[r2SCAN meta-GGA] tetragonal TiV4Fe5 (space group P4/mmm): cell volume = 128.3 Å³, number of formula units Z = 1
[r²SCAN+D3(BJ)] Cu2IrBr6 (space group R-3): cell volume V (hexagonal axes, Z = 3) = 644.7 Å³
[r²SCAN+rVV10] orthorhombic TaPd2Se4 (space group Pbam): unit cell volume = 572.9 Å³, number of atoms in the cell = 28, volume per atom = 20.46 Å³
[r2SCAN meta-GGA] cubic PdPt3Ga8 (space group Pm-3m): cell volume V = 208.7 Å³, number of atoms in the cell = 12
[DFT (PBEsol)] TaNb3O10 (space group P1): volume of the unit cell (14 atoms) = 167.9 Å³
[r²SCAN+U+rVV10] Cs2Fe2OCl6 (space group P-1): cell volume = 339.0 Å³, number of formula units Z = 1
[SevenNet-0 (machine-learned potential)] TaRhCoCd (space group I-4m2) (remark: doubtful: it relaxed to a cell whose proportions differ from the given one's by over 8%): cell volume V = 124.1 Å³, number of atoms in the cell = 8, volume per atom = 15.51 Å³
[r2SCAN meta-GGA] tetragonal Cu15AuAl4 (space group P4/mmm): volume of the conventional unit cell (Z = 1) = 245.6 Å³, volume per atom = 12.28 Å³
[r2SCAN meta-GGA] triclinic InAl2GaP2Sb2 (space group P1): unit cell volume (8 atoms) = 205.6 Å³
[DFT (PBE)] orthorhombic K4Pb2P2BrCl (space group Immm) (remark: doubtful: the k-mesh, or the interpolation on it, may be too coarse): unit cell volume = 712.9 Å³, number of atoms in the cell = 20, volume per atom = 35.64 Å³
[r2SCAN meta-GGA] orthorhombic Ba2Sb2Te5 (space group Pbam): unit-cell volume = 2728 Å³, number of formula units Z = 8, volume per atom = 37.89 Å³
[r²SCAN+rVV10] rhombohedral NbSeS (space group R3m): unit cell volume (hexagonal axes, Z = 3) = 190.1 Å³
[r²SCAN+U] Mg8Mo16O31N (space group P1): unit cell volume = 677.6 Å³, number of atoms in the cell = 56, volume per atom = 12.10 Å³
[r²SCAN+rVV10] tetragonal K2Zn13Te14 (space group P42/nmc): unit cell volume = 1667 Å³, number of formula units Z = 2, volume per atom = 28.74 Å³
[HISS] monoclinic NiTlS (space group C2/m) (remark: doubtful: it relaxed to a cell whose proportions differ from the given one's by over 8%): conventional cell volume (12 atoms) = 261.1 Å³
[r²SCAN+rVV10] orthorhombic KAgBr3 (space group Pnma): unit-cell volume = 584.0 Å³, number of atoms in the cell = 20
[PET-OMat-S+D3(BJ) (machine-learned potential)] monoclinic Sc3In2GaN6 (space group C2): unit cell volume = 275.4 Å³, number of formula units Z = 2
[r2SCAN meta-GGA] tetragonal ScTaN2O (space group P4mm): unit cell volume = 69.83 Å³, number of atoms in the cell = 5
[PET-OMAD-S (machine-learned potential)] monoclinic KI2 (space group C2/m): unit cell volume = 617.7 Å³, number of formula units Z = 4
[r²SCAN+rVV10] orthorhombic Tl2AgBr3Cl (space group Amm2): cell volume (14 atoms) = 458.4 Å³, volume per atom = 32.74 Å³
[DFT (PBEsol)] cubic Ni4Mg3In5 (space group P-43m): cell volume (Z = 1) = 226.1 Å³, volume per atom = 18.84 Å³
[DFT (PBEsol)] tetragonal AgCd2AlS4 (space group I-42m): cell volume (Z = 2) = 362.9 Å³, volume per atom = 22.68 Å³
[r²SCAN+U] orthorhombic titanium(III) phosphate (space group Pnma): unit cell volume = 287.5 Å³, number of formula units Z = 4, volume per atom = 11.98 Å³
[r2SCAN meta-GGA] trigonal BaCdO2 (space group P3121): unit cell volume (Z = 3) = 235.2 Å³, volume per atom = 19.60 Å³
[AM05] monoclinic Pt2GeSi (space group P21/m): volume of the unit cell = 124.6 Å³, number of formula units Z = 2
[GFN1-xTB (tight binding)] rhombohedral SnSi7 (space group R3m): volume of the unit cell (hexagonal axes) = 552.9 Å³, number of atoms in the cell = 24, volume per atom = 23.04 Å³
[r2SCAN meta-GGA] tetragonal FeCo8 (space group I4/mmm): unit cell volume (18 atoms) = 195.8 Å³, volume per atom = 10.88 Å³
[DFT-LDA] Sr3Al3SiGeNbO14 (space group P3): cell volume (23 atoms) = 285.8 Å³
[DFT (PBEsol)] monoclinic NbW2SiGe5 (space group Cm): cell volume V = 269.4 Å³, number of atoms in the cell = 18, volume per atom = 14.96 Å³
[DFT (PBEsol)] MgCd2Hg2O5 (space group C2/m): conventional cell volume (20 atoms) = 259.1 Å³
[PBE+U] Eu3Ga2Al3 (space group P63/mmc): conventional cell volume (Z = 2) = 396.2 Å³
[r²SCAN+rVV10] cubic K2SCl6 (space group Fm-3m): unit cell volume (Z = 4) = 889.6 Å³